Computed values

Calculations on La2IrAgZn4 (Amm2, orthorhombic) with r²SCAN yield a V_zz(Ag) of 12.8 ×10²¹ V/m² and a η_Q(Ag) of 0.14. With r²SCAN, we obtain for YIr2PdB (P4/mmm, tetragonal) a V_zz(B) of 0.90 ×10²¹ V/m², a η_Q(B) of 0.00, an unsigned quadrupole coupling constant (QCC) of B of 0.880 MHz and a frequency of the uppermost B NQR line of 0.440 MHz. With r²SCAN, we obtain for ScO (P6_3/mmc, hexagonal) a V_zz(Sc) of 1.17 ×10²¹ V/m², a η_Q(Sc) of 0.00, an unsigned quadrupole coupling constant (QCC) of Sc of 6.24 MHz, a frequency of the uppermost Sc NQR line of 1.34 MHz, a V_zz(O) of -2.84 ×10²¹ V/m² and a η_Q(O) of 0.00. With r²SCAN, we obtain for Ag2HgGeSeS3 (Cm, monoclinic) a V_zz(Se) of -28.3 ×10²¹ V/m² and a η_Q(Se) of 0.95. Calculations on Cs2NaLi2I5 (C2/m, monoclinic) with r²SCAN+rVV10 yield a V_zz(Cs) of -2.66 ×10²¹ V/m², a η_Q(Cs) of 0.91, an unsigned quadrupole coupling constant (QCC) of Cs of 0.220 MHz, a frequency of the uppermost Cs NQR line of 0.043 MHz, a V_zz(Na) of -0.105 ×10²¹ V/m² and a η_Q(Na) of 0.91. With r²SCAN, we obtain for Sr2Pt4Ga3Sn (P-4m2, tetragonal) a V_zz(Sr) of 1.84 ×10²¹ V/m², a η_Q(Sr) of 0.13, an unsigned quadrupole coupling constant (QCC) of Sr of 13.6 MHz, a frequency of the uppermost Sr NQR line of 2.26 MHz, a V_zz(Sn) of -8.34 ×10²¹ V/m² and a η_Q(Sn) of 0.00. With r²SCAN, we obtain for RbAgSO4 (P31c, trigonal) a V_zz(Rb) of -4.33 ×10²¹ V/m², a η_Q(Rb) of 0.00, an unsigned quadrupole coupling constant (QCC) of Rb of 14.0 MHz, a frequency of the uppermost Rb NQR line of 6.98 MHz, a V_zz(Ag) of 9.80 ×10²¹ V/m² and a η_Q(Ag) of 0.00. Calculations on La3FeBi (R3m, rhombohedral) with r²SCAN+rVV10 yield a V_zz(Bi) of 2.16 ×10²¹ V/m², a η_Q(Bi) of 0.00, an unsigned quadrupole coupling constant (QCC) of Bi of 22.1 MHz and a frequency of the uppermost Bi NQR line of 3.68 MHz. With r²SCAN, we obtain for B20 MnGe a V_zz(Mn) of 1.43 ×10²¹ V/m², a η_Q(Mn) of 0.48, an unsigned quadrupole coupling constant (QCC) of Mn of 11.4 MHz, a frequency of the uppermost Mn NQR line of 3.28 MHz, a V_zz(Ge) of -9.25 ×10²¹ V/m² and a η_Q(Ge) of 0.27. Calculations on TiCrAlC (P63mc) with r²SCAN yield a V_zz(Ti) of 3.04 ×10²¹ V/m², a η_Q(Ti) of 0.07, an unsigned quadrupole coupling constant (QCC) of Ti of 18.1 MHz, a frequency of the uppermost Ti NQR line of 3.89 MHz, a V_zz(Cr) of -0.89 ×10²¹ V/m² and a η_Q(Cr) of 0.77. Calculations on RaHf(BO3)2 (R-3c) with r²SCAN yield a V_zz(B) of 2.71 ×10²¹ V/m², a η_Q(B) of 0.00, an unsigned quadrupole coupling constant (QCC) of B of 2.66 MHz, a frequency of the uppermost B NQR line of 1.33 MHz, a V_zz(O) of -5.70 ×10²¹ V/m² and a η_Q(O) of 0.92. Calculations on CsNaZrCl6 (P-31c) with r²SCAN+rVV10 yield a V_zz(Cl) of 5.92 ×10²¹ V/m², a η_Q(Cl) of 0.09, an unsigned quadrupole coupling constant (QCC) of Cl of 11.7 MHz and a frequency of the uppermost Cl NQR line of 5.86 MHz. With r²SCAN, we obtain for Sc4Pd2CuZn (R-3m, rhombohedral) a V_zz(Cu) of 0.33 ×10²¹ V/m², a η_Q(Cu) of 0.00, an unsigned quadrupole coupling constant (QCC) of Cu of 1.73 MHz, a frequency of the uppermost Cu NQR line of 0.866 MHz, a V_zz(Zn) of -0.62 ×10²¹ V/m² and a η_Q(Zn) of 0.00. Calculations on NaC10NF14 (P-1, triclinic) with r²SCAN+rVV10 yield a V_zz(Na) of 1.22 ×10²¹ V/m², a η_Q(Na) of 0.15, an unsigned quadrupole coupling constant (QCC) of Na of 3.07 MHz, a frequency of the uppermost Na NQR line of 1.54 MHz, a V_zz(N) of -10.8 ×10²¹ V/m² and a η_Q(N) of 0.95. Calculations on Ba3PbUS6 (R-3c, rhombohedral) with r²SCAN+rVV10 yield a V_zz(Ba) of 4.51 ×10²¹ V/m², a η_Q(Ba) of 0.60, an unsigned quadrupole coupling constant (QCC) of Ba of 25.7 MHz, a frequency of the uppermost Ba NQR line of 13.6 MHz, a V_zz(Pb) of -19.1 ×10²¹ V/m² and a η_Q(Pb) of 0.00. With r²SCAN+rVV10, we obtain for La5SnSb4 (I4/m, tetragonal) a V_zz(Sn) of 4.81 ×10²¹ V/m², a η_Q(Sn) of 0.00, a V_zz(Sb) of 0.75 ×10²¹ V/m², a η_Q(Sb) of 0.02, an unsigned quadrupole coupling constant (QCC) of Sb of 9.85 MHz and a frequency of the uppermost Sb NQR line of 2.95 MHz. With r²SCAN+rVV10, we obtain for NaAg2ScBr6 (R3, rhombohedral) a V_zz(Na) of 0.016 ×10²¹ V/m², a η_Q(Na) of 0.00, an unsigned quadrupole coupling constant (QCC) of Na of 0.040 MHz, a frequency of the uppermost Na NQR line of 0.020 MHz, a V_zz(Sc) of -0.043 ×10²¹ V/m² and a η_Q(Sc) of 0.00. With r²SCAN+rVV10, we obtain for RbKSiTe2Se (C2/m, monoclinic) a V_zz(Rb) of -2.78 ×10²¹ V/m², a η_Q(Rb) of 0.52, an unsigned quadrupole coupling constant (QCC) of Rb of 8.98 MHz, a frequency of the uppermost Rb NQR line of 4.69 MHz, a V_zz(K) of 0.77 ×10²¹ V/m² and a η_Q(K) of 0.78. Calculations on TlLa2ScO6 (P2_1/c, monoclinic) with r²SCAN yield a V_zz(Tl) of 6.45 ×10²¹ V/m², a η_Q(Tl) of 0.32, a V_zz(La) of -13.9 ×10²¹ V/m², a η_Q(La) of 0.45, an unsigned quadrupole coupling constant (QCC) of La of 69.3 MHz and a frequency of the uppermost La NQR line of 14.5 MHz. Calculations on La4Pd12Ga (Im-3m) with r²SCAN yield a V_zz(La) of -3.27 ×10²¹ V/m², a η_Q(La) of 0.00, an unsigned quadrupole coupling constant (QCC) of La of 16.3 MHz, a frequency of the uppermost La NQR line of 3.49 MHz and a V_zz(Ga) of 0.00 ×10²¹ V/m². With r²SCAN, we obtain for FeZn2Ga (I4/mmm, tetragonal) a V_zz(Ga) of 8.41 ×10²¹ V/m², a η_Q(Ga) of 0.00, an unsigned quadrupole coupling constant (QCC) of Ga of 34.8 MHz and a frequency of the uppermost Ga NQR line of 17.4 MHz. With r²SCAN, we obtain for Mn2Co2Al7 (C2/m, monoclinic) a V_zz(Mn) of -2.73 ×10²¹ V/m², a η_Q(Mn) of 0.05, an unsigned quadrupole coupling constant (QCC) of Mn of 21.8 MHz, a frequency of the uppermost Mn NQR line of 6.53 MHz, a V_zz(Co) of -2.81 ×10²¹ V/m² and a η_Q(Co) of 0.27. Calculations on Nb2Cr3Al (R-3m, rhombohedral) with r²SCAN yield a V_zz(Nb) of -0.81 ×10²¹ V/m², a η_Q(Nb) of 0.00, an unsigned quadrupole coupling constant (QCC) of Nb of 6.26 MHz, a frequency of the uppermost Nb NQR line of 1.04 MHz, a V_zz(Cr) of 2.66 ×10²¹ V/m² and a η_Q(Cr) of 0.03. Calculations on Ca3Ni6PtB2 (R-3m, rhombohedral) with r²SCAN yield a V_zz(Ni) of -1.96 ×10²¹ V/m², a η_Q(Ni) of 0.78, an unsigned quadrupole coupling constant (QCC) of Ni of 7.68 MHz, a frequency of the uppermost Ni NQR line of 4.21 MHz, a V_zz(B) of -0.41 ×10²¹ V/m² and a η_Q(B) of 0.00. Calculations on Sr2Ag3AuGa4 (P-4m2, tetragonal) with r²SCAN yield a V_zz(Sr) of 0.82 ×10²¹ V/m², a η_Q(Sr) of 0.27, an unsigned quadrupole coupling constant (QCC) of Sr of 6.07 MHz and a frequency of the uppermost Sr NQR line of 1.01 MHz. Calculations on Ba2LaInSe5 (Cmc2_1, orthorhombic) with r²SCAN+rVV10 yield a V_zz(La) of -2.93 ×10²¹ V/m², a η_Q(La) of 0.38, an unsigned quadrupole coupling constant (QCC) of La of 14.6 MHz, a frequency of the uppermost La NQR line of 3.08 MHz, a V_zz(In) of 9.15 ×10²¹ V/m² and a η_Q(In) of 0.90. With r²SCAN, we obtain for BaSrIn2Ge2 (P-3m1, trigonal) a V_zz(Ge) of 0.09 ×10²¹ V/m², a η_Q(Ge) of 0.00, an unsigned quadrupole coupling constant (QCC) of Ge of 0.448 MHz and a frequency of the uppermost Ge NQR line of 0.075 MHz. Calculations on BaPd2SnSb (P4/nmm, tetragonal) with r²SCAN yield a V_zz(Ba) of -1.35 ×10²¹ V/m², a η_Q(Ba) of 0.00, an unsigned quadrupole coupling constant (QCC) of Ba of 7.72 MHz, a frequency of the uppermost Ba NQR line of 3.86 MHz, a V_zz(Sn) of -3.03 ×10²¹ V/m² and a η_Q(Sn) of 0.00. With r²SCAN, we obtain for Ni2S3 (R-3, rhombohedral) a V_zz(S) of -4.13 ×10²¹ V/m², a η_Q(S) of 0.47, an unsigned quadrupole coupling constant (QCC) of S of 6.93 MHz and a frequency of the uppermost S NQR line of 3.59 MHz. With r²SCAN+rVV10, we obtain for La7CoBr12 (R-3, rhombohedral) a V_zz(Co) of -8.59 ×10²¹ V/m², a η_Q(Co) of 0.53, an unsigned quadrupole coupling constant (QCC) of Co of 87.3 MHz and a frequency of the uppermost Co NQR line of 18.2 MHz. With r²SCAN, we obtain for Ti6Sb2N (P-3m1, trigonal) a V_zz(Ti) of -5.15 ×10²¹ V/m², a η_Q(Ti) of 0.91, an unsigned quadrupole coupling constant (QCC) of Ti of 30.7 MHz, a frequency of the uppermost Ti NQR line of 6.00 MHz, a V_zz(Sb) of 0.61 ×10²¹ V/m² and a η_Q(Sb) of 0.00. With r²SCAN, we obtain for Pd5Al2 (Ibam, orthorhombic) a V_zz(Al) of -1.13 ×10²¹ V/m², a η_Q(Al) of 0.70, an unsigned quadrupole coupling constant (QCC) of Al of 4.01 MHz and a frequency of the uppermost Al NQR line of 1.11 MHz.